Formula & Symmetry & Theory & Result \\
\hline
Zn5Pd2 & C2/c & DFT (r2SCAN) & Pd 4d projected DOS at the Fermi level (states/eV per Pd atom) 0.17; Zn 3d projected DOS at the Fermi level (states/eV per Zn atom) 0.007 \\
Ru5MnNb4 & C2/m & DFT (r2SCAN) & Nb 4d projected DOS at the Fermi level (states/eV per Nb atom) 0.55; Mn 3d projected DOS at the Fermi level (states/eV per Mn atom) 1.29; Ru 4d projected DOS at the Fermi level (states/eV per Ru atom) 0.55 \\
Zn2PdMg & Pmmn & DFT (r2SCAN) & Pd 4d projected DOS at the Fermi level (states/eV per Pd atom) 0.16; Zn 3d projected DOS at the Fermi level (states/eV per Zn atom) 0.005 \\
Bi4Rh3La3 & I-43d & r2SCAN+rVV10 & La 5d projected DOS at the Fermi level (states/eV per La atom) 0.60; La 4f projected DOS at the Fermi level (states/eV per La atom) 0.091; Rh 4d projected DOS at the Fermi level (states/eV per Rh atom) 0.77; Bi 6s projected DOS at the Fermi level (states/eV per Bi atom) 0.020; Bi 6p projected DOS at the Fermi level (states/eV per Bi atom) 0.62 \\
Zn4Ru2Y3 & C2/m & DFT (r2SCAN) & Y 4d projected DOS at the Fermi level (states/eV per Y atom) 0.57; Ru 4d projected DOS at the Fermi level (states/eV per Ru atom) 0.56; Zn 3d projected DOS at the Fermi level (states/eV per Zn atom) 0.011 \\
Sn5Rh3Li & Pbcm & DFT (r2SCAN) & Rh 4d projected DOS at the Fermi level (states/eV per Rh atom) 0.33; Sn 5s projected DOS at the Fermi level (states/eV per Sn atom) 0.038; Sn 5p projected DOS at the Fermi level (states/eV per Sn atom) 0.24 \\
Sn2AgPdLa & P4/nmm & DFT (r2SCAN) & La 5d projected DOS at the Fermi level (states/eV per La atom) 0.52; La 4f projected DOS at the Fermi level (states/eV per La atom) 0.11; Pd 4d projected DOS at the Fermi level (states/eV per Pd atom) 0.19; Ag 4d projected DOS at the Fermi level (states/eV per Ag atom) 0.057; Sn 5s projected DOS at the Fermi level (states/eV per Sn atom) 0.047; Sn 5p projected DOS at the Fermi level (states/eV per Sn atom) 0.36 \\
Bi2YLa2 & P4/mbm & r2SCAN+rVV10 & La 5d projected DOS at the Fermi level (states/eV per La atom) 0.79; La 4f projected DOS at the Fermi level (states/eV per La atom) 0.063; Y 4d projected DOS at the Fermi level (states/eV per Y atom) 1.08; Bi 6s projected DOS at the Fermi level (states/eV per Bi atom) 0.005; Bi 6p projected DOS at the Fermi level (states/eV per Bi atom) 0.058 \\
VFeAl & I4mm & DFT (r2SCAN) & V 3d projected DOS at the Fermi level (states/eV per V atom) 1.15; Fe 3d projected DOS at the Fermi level (states/eV per Fe atom) 0.66; Al 3p projected DOS at the Fermi level (states/eV per Al atom) 0.15 \\
UTl2Te3 & C2/m & r2SCAN+rVV10 & Tl 6s projected DOS at the Fermi level (states/eV per Tl atom) 0.003; Tl 6p projected DOS at the Fermi level (states/eV per Tl atom) 0.007; U 6d projected DOS at the Fermi level (states/eV per U atom) 0.066; U 5f projected DOS at the Fermi level (states/eV per U atom) 0.78; Te 5s projected DOS at the Fermi level (states/eV per Te atom) 0.003; Te 5p projected DOS at the Fermi level (states/eV per Te atom) 0.043 \\
AlMo12Ge3 & Pmmm & DFT (r2SCAN) & Mo 4d projected DOS at the Fermi level (states/eV per Mo atom) 0.57; Al 3p projected DOS at the Fermi level (states/eV per Al atom) 0.13; Ge 4s projected DOS at the Fermi level (states/eV per Ge atom) 0.009; Ge 4p projected DOS at the Fermi level (states/eV per Ge atom) 0.11 \\
NiV2Si2 & C2/m & DFT (r2SCAN) & V 3d projected DOS at the Fermi level (states/eV per V atom) 0.54; Ni 3d projected DOS at the Fermi level (states/eV per Ni atom) 0.17; Si 3p projected DOS at the Fermi level (states/eV per Si atom) 0.051 \\